r2SCAN+U run on AgCrNpO6 in P-31c finished: unit cell volume (Z = 2) = 223.4 Å³
PBEsol run on W2MoN3 in Imm2 finished: unit cell volume = 241.1 Å³, number of formula units Z = 4
PBEsol run on Ti2Ta2Ru5Ni in P4mm finished: unit cell volume (Z = 1) = 142.7 Å³, volume per atom = 14.27 Å³
r2SCAN+U run on Hg2Ni3SbO8 in P43212 finished: unit cell volume (Z = 4) = 680.4 Å³
PET-OMAD-S (machine-learned potential) run on Nb3Ru in Fm-3m finished: unit cell volume (Z = 4) = 260.2 Å³
r²SCAN run on Ba2Pt4AgGa3 in P-4m2 finished: unit cell volume = 213.2 Å³, number of formula units Z = 1, volume per atom = 21.32 Å³
r²SCAN run on LaAgBiO in P4/nmm finished: unit cell volume (8 atoms) = 188.0 Å³
r²SCAN run on MgNi5Zn4 in P4/mmm finished: unit cell volume = 119.7 Å³, number of formula units Z = 1
r2SCAN+U run on Ra2SrPuO6 in P21/c finished: unit cell volume = 355.0 Å³, number of formula units Z = 2, volume per atom = 17.75 Å³
MACE-MPA-0 (machine-learned potential) run on InAl in Pm-3m finished: unit cell volume = 43.79 Å³, number of formula units Z = 1, volume per atom = 21.89 Å³
r²SCAN run on Ti4Cu3PtAl8 in I4/mmm finished: unit cell volume (32 atoms) = 469.0 Å³
PBE run on Hf2ZrTiO8 in I-42m finished: unit cell volume (24 atoms) = 267.6 Å³
rVV10 run on Zr3Te5Se in R3 finished: unit cell volume (hexagonal axes, Z = 3) = 827.0 Å³, volume per atom = 30.63 Å³
r2SCAN+U run on Tl2Np2O7 in C2/m finished: unit cell volume = 389.6 Å³, number of formula units Z = 2
r²SCAN run on LaRhSn2 in Cmcm finished: unit cell volume (Z = 4) = 398.5 Å³
PBE run on Ta2V3B10 in P6/mmm finished: unit cell volume (15 atoms) = 126.0 Å³, volume per atom = 8.400 Å³
r2SCAN+U run on gamma-CoV2O6 in P-1 finished: unit cell volume = 298.6 Å³, number of formula units Z = 3
HSEsol run on MnCr2Te4 in P-1 finished: unit cell volume = 173.9 Å³, number of formula units Z = 1
SevenNet-0 (machine-learned potential) run on CaBi2F8 in I4/mmm finished: unit cell volume (22 atoms) = 355.4 Å³
optB88-vdW run on BiTaBr8 in P2/m finished: unit cell volume = 318.1 Å³, number of atoms in the cell = 10
BEEF-vdW run on ScZrP2 in P4/mmm finished: unit cell volume = 74.24 Å³, number of formula units Z = 1
LDA run on ZrWSi2 in Pmmm finished: unit cell volume = 61.70 Å³, number of formula units Z = 1
PBE+D3(BJ) run on Ti3Se4Te2 in P-3m1 finished: unit cell volume (Z = 1) = 196.6 Å³
r²SCAN run on Hg2SiO4 in Fddd finished: unit cell volume = 800.8 Å³, number of formula units Z = 8